Simulation summary

Within r²SCAN, Fe$_4$GaAl$_5$ in Pmmm is found to have a second-order elastic constant C$_{11}$ of 195 GPa, a second-order elastic constant C$_{12}$ of 86.7 GPa, a second-order elastic constant C$_{13}$ of 78.0 GPa, a second-order elastic constant C$_{22}$ of 123 GPa, a second-order elastic constant C$_{23}$ of 90.7 GPa and a second-order elastic constant C$_{33}$ of 220 GPa. Within r2SCAN+rVV10 with HSE06 band edges, a substitutional Sb impurity at the Ge site ($\mathrm{Sb_{Ge}}$) in Cd$_2$Ge$_2$As$_3$P in C2 (in the growth that favours it most) is found to have a formation energy (charge +1, Fermi level at VBM) of 0.36 eV, a formation energy (charge 0, Fermi level at VBM) of 1.18 eV and a formation energy (charge -1, Fermi level at VBM) of 2.51 eV. Within r2SCAN+rVV10 with HSE06 band edges, the NaTlO$_2$(10$\bar{1}$4) [R$\bar{3}$m]/ZnSe(110) [F$\bar{4}$3m] interface is found to have a valence-band edge of NaTlO$_2$ above that of ZnSe of -1.65 eV and a conduction-band edge of NaTlO$_2$ above that of ZnSe of -2.16 eV. The (100) surface of Sc2O2(SeO3) in P21/c (ending in O over Se, from the bulk band edges) was studied in HSE, where its surface electron affinity equals 1.7 eV.